Computed values

hexagonal Ca₂NI (P6₃/mmc, No. 194), under biaxial strain of +3% in the (101̄0) plane, other dimensions fixed; GGA-PBEsol; lowest ω_opt(Γ) (< 0 if imaginary): 44.28 cm^-1; average high-frequency dielectric constant: 5.714; long-wavelength index of refraction (isotropic average): 2.390
tetragonal Ca₂SeH₂ (I4/mmm, No. 139), lattice fixed to that of Sr₂SeH₂; BEEF-vdW; lowest ω_opt(Γ) (< 0 if imaginary): 11.20 cm^-1
tetragonal ordered Ga₀.₈Al₀.₂N (I4̄m2, No. 119), lattice fixed to that of In₄AlN₅; r²SCAN; lowest ω_opt(Γ) (< 0 if imaginary): 98.22 cm^-1
orthorhombic Ti₂CuAl (Amm2, No. 38); HSE; lowest ω_opt(Γ) (< 0 if imaginary): 118.8 cm^-1
monoclinic copper trifluoride (CuF₃) (C2/m, No. 12), -2.4% (001) biaxial strain; rVV10; lowest ω_opt(Γ) (< 0 if imaginary): 152.4 cm^-1
trigonal AgIn₂SnBi (P3m1, No. 156); GGA-PBEsol; lowest ω_opt(Γ) (< 0 if imaginary): 57.67 cm^-1
trigonal CsK₂I₃ (P3̄m1, No. 164); GGA-PBEsol; lowest ω_opt(Γ) (< 0 if imaginary): 37.63 cm^-1; average high-frequency dielectric constant: 2.946; long-wavelength index of refraction (isotropic average): 1.716; Δn (ne − no): 0.009
monoclinic ordered Ba₀.₅Sr₀.₂₅Ca₀.₂₅O (P2/m, No. 10), +1.8% shear, axes [100] and [010]; GGA-PBEsol; lowest ω_opt(Γ) (< 0 if imaginary): 54.52 cm^-1; average high-frequency dielectric constant: 4.179; long-wavelength index of refraction (isotropic average): 2.044